Computed values

LaTi7Ni4 (Cm) (close pair) was studied in SevenNet-l3i5 (machine-learned potential), where its pair interaction energy (negative = attractive) equals -0.315 eV.